Sc5Mg2RuIr2 (P4/mbm, tetragonal) by r²SCAN -> abs. cross section per particle volume (small sphere in water, 400–700 nm) 17 μm²/μm³, abs. cross section per particle volume (small sphere in water, 700–1350 nm) 5.3 μm²/μm³
La3Pd2Cu9 (Immm, orthorhombic) by r²SCAN -> abs. cross section per particle volume (small sphere in water, 400–700 nm) 19 μm²/μm³, abs. cross section per particle volume (small sphere in water, 700–1350 nm) 5.5 μm²/μm³
ScHf2AgN (P4/mmm, tetragonal) by r²SCAN -> abs. cross section per particle volume (small sphere in water, 400–700 nm) 13 μm²/μm³, abs. cross section per particle volume (small sphere in water, 700–1350 nm) 4.9 μm²/μm³
CrRh5Pt2 (I4/mmm) by r²SCAN -> abs. cross section per particle volume (small sphere in water, 400–700 nm) 7.8 μm²/μm³, abs. cross section per particle volume (small sphere in water, 700–1350 nm) 2.0 μm²/μm³